{"formula": "ordered In0.5Ga0.5S0.5Se0.5", "sg": "Pmn21", "xc": "DFT-PBEsol", "volume of the conventional unit cell [Å³]": 181.7, "number of atoms in the cell": 8, "volume per atom [Å³]": 22.71}
{"formula": "SnGaRh2Ba", "sg": "I4mm", "xc": "DFT (r2SCAN)", "volume of the conventional unit cell [Å³]": 227.0, "number of atoms in the cell": 10, "volume per atom [Å³]": 22.70}
{"formula": "ordered MnSe0.5Te0.5", "sg": "R-3m", "xc": "DFT-PBEsol", "volume of the conventional unit cell (hexagonal axes) [Å³]": 244.6, "number of atoms in the cell": 12}
{"formula": "GaTlAg2SSe3", "sg": "P1", "xc": "PET-OMAD-S (machine-learned potential)", "volume of the conventional unit cell (Z = 1) [Å³]": 203.0}
{"formula": "LiAgNaSb", "sg": "P63mc", "xc": "DFT (LDA)", "volume of the conventional unit cell (Z = 2) [Å³]": 162.8, "volume per atom [Å³]": 20.35}
{"formula": "ZnCdPb2Se4", "sg": "P3m1", "xc": "PET-MAD-S 1.6 (machine-learned potential)", "volume of the conventional unit cell [Å³]": 252.9, "number of formula units Z": 1}
{"formula": "Heusler AlNbRu2", "xc": "DFT (r2SCAN)", "volume of the conventional unit cell [Å³]": 233.1, "number of formula units Z": 4, "volume per atom [Å³]": 14.57}
{"formula": "CrWO4", "sg": "Immm", "xc": "DFT-PBE", "volume of the conventional unit cell [Å³]": 257.5, "number of atoms in the cell": 24}